| formula | symmetry | case | theory | result |
|---|---|---|---|---|
| chalcopyrite BeCN2 | - | H(i) | the study of a defect (r2SCAN+rVV10, against HSE06's band edges) | defect formation enthalpy at mid-gap EF under the growth conditions most favourable to the defect 3.48 eV |
| ordered ZnSn0.5Si0.5P2 | I-4 | Ga(i) | the study of a defect (r2SCAN, against HSE06's band edges) | defect formation enthalpy at mid-gap EF under the growth conditions most favourable to the defect 3.44 eV; interstitial formation energy at mid-gap (elemental reference) 2.86 eV |
| ordered Na1.5Li1.5Sb | P3m1 | H(i) | the study of a defect (r2SCAN+rVV10, against HSE06's band edges) | defect formation enthalpy at mid-gap EF under the growth conditions most favourable to the defect 0.97 eV |
| beryllium selenide | P6_3mc | Ag at the Be position | the study of a defect (r2SCAN, against HSE06's band edges, with one trapped carrier's self-interaction removed) | defect formation enthalpy at mid-gap EF under the growth conditions most favourable to the defect 0.20 eV |
| zinc blende MgTe | - | C(i) | the study of a defect (r2SCAN+rVV10, against HSE06's band edges) | defect formation enthalpy at mid-gap EF under the growth conditions most favourable to the defect 5.16 eV; interstitial formation energy at mid-gap (elemental reference) 5.16 eV |
| triclinic BiO4Ta | - | Na(i) | the study of a defect (r2SCAN, against HSE06's band edges) | defect formation enthalpy at mid-gap EF under the growth conditions most favourable to the defect 1.36 eV; interstitial formation energy at mid-gap (elemental reference) -0.88 eV |
| O7SeTe2 | Pmn2_1 | Co(Te) | the study of a defect (r2SCAN+rVV10, against HSE06's band edges) | defect formation enthalpy at mid-gap EF under the growth conditions most favourable to the defect 1.23 eV |
| Cd2Zn2TeSe3 | C2 | Na on Zn's site | the study of a defect (r2SCAN+rVV10, against HSE06's band edges) | defect formation enthalpy at mid-gap EF under the growth conditions most favourable to the defect 0.79 eV; mid-gap defect formation energy minimised over sites and allowed chemical potentials 0.79 eV |
| Al7N8Y | Cm | Ni(Al) | the study of a defect (r2SCAN, against HSE06's band edges) | defect formation enthalpy at mid-gap EF under the growth conditions most favourable to the defect 2.39 eV |
| ZB AsGa | - | Na(Ga) | the study of a defect (r2SCAN, against HSE06's band edges) | defect formation enthalpy at mid-gap EF under the growth conditions most favourable to the defect 2.19 eV |
| monoclinic HfO2 | P21/c | interstitial As | the study of a defect (r2SCAN, against HSE06's band edges) | defect formation enthalpy at mid-gap EF under the growth conditions most favourable to the defect 5.17 eV; interstitial formation energy at mid-gap (elemental reference) 5.17 eV |
| Ba3SrTi4O12 | I4mm | K on Ba's site | the study of a defect (r2SCAN, against HSE06's band edges) | defect formation enthalpy at mid-gap EF under the growth conditions most favourable to the defect 0.04 eV |
| Sc2In4O9 | P-3c1 | interstitial Mg | the study of a defect (r2SCAN, against HSE06's band edges) | defect formation enthalpy at mid-gap EF under the growth conditions most favourable to the defect -0.22 eV; interstitial formation energy at mid-gap (elemental reference) -3.10 eV |
| Mg2AsN3 | Cmc21 | interstitial F | the study of a defect (r2SCAN, against HSE06's band edges, with one trapped carrier's self-interaction removed) | defect formation enthalpy at mid-gap EF under the growth conditions most favourable to the defect 3.41 eV; interstitial formation energy at mid-gap (elemental reference) -1.69 eV |
| Al5La3O12 garnet | - | C(i) | the study of a defect (r2SCAN, against HSE06's band edges) | defect formation enthalpy at mid-gap EF under the growth conditions most favourable to the defect 5.03 eV; interstitial formation energy at mid-gap (elemental reference) 5.03 eV |